{"compound": "trigonal InCoFe", "space_group": "P3m1", "method": "DFT (LDA)", "remark": "another spin order may be lower", "magnetic moment [μB/formula unit]": 2.94}
{"compound": "cubic SnPa₁₅N₁₆", "space_group": "Im3̄m", "method": "DFT-PBEsol", "magnetic moment [μB/formula unit]": 0.00}
{"compound": "tetragonal AlNd₂O₃N", "space_group": "I4mm", "method": "DFT (r2SCAN)", "remark": "4f moments left out", "magnetic moment [μB/formula unit]": 0.00}
{"compound": "hexagonal Pd₅Ni₄Co", "space_group": "P6̄m2", "method": "DFT-PBE", "remark": "doubtful: the run may have ended in a false, metastable or unconverged electronic or spin state; another spin order may be lower", "magnetic moment [μB/formula unit]": 1.92}
{"compound": "tetragonal BeMgTe₂", "space_group": "I4̄2d", "method": "DFT (r2SCAN)", "magnetic moment [μB/formula unit]": 0.00}
{"compound": "monoclinic CoLa₂NaO₆", "space_group": "P2₁/c", "method": "DFT (r2SCAN)", "remark": "the magnetic order is undecided", "magnetic moment [μB/formula unit]": 0.00}
{"compound": "ReFePdNi5", "space_group": "P4/mmm", "method": "AM05", "remark": "another spin order may be lower", "magnetic moment [μB/formula unit]": 4.44}
{"compound": "TiAgZn", "space_group": "P63/mmc", "method": "DFT-PBEsol", "magnetic moment [μB/formula unit]": 0.00}
{"compound": "trigonal potassium hexafluoroiridate(IV) (K₂IrF₆)", "space_group": "P3̄m1", "method": "DFT (r2SCAN)", "magnetic moment [μB/formula unit]": 0.00}
{"compound": "tetragonal AuAg₂MnS₄", "space_group": "I4̄2m", "method": "DFT (LDA)", "remark": "another spin order may be lower", "magnetic moment [μB/formula unit]": 1.68}
{"compound": "tetragonal Mn₂VSi", "space_group": "P4/mmm", "method": "TM", "remark": "another spin order may be lower", "magnetic moment [μB/formula unit]": 0.97}
{"compound": "Y5Co15C4", "space_group": "P4/mmm", "method": "DFT-PBE", "remark": "another spin order may be lower", "magnetic moment [μB/formula unit]": 3.67}